Computed values

Calculations on CoMnO3(OH) [Pm] with r²SCAN yield a net moment of 0.00 μB/formula unit.
With r2SCAN+rVV10, we obtain for Li$_3$NbO$_4$ [P2/c, No. 13] a total magnetic moment per formula unit of 0.00 Bohr magnetons.
With r2SCAN+rVV10, we obtain for Sr$_3$CaO$_4$ [Cmmm, No. 65] a net moment of 0.00 μB/formula unit.
Calculations on Rb$_2$CuCl$_2$Br$_2$ [Cmce, No. 64] with LDA+U (remark: other calculations of this phase find no net moment) yield a net moment of 1.00 μB/formula unit.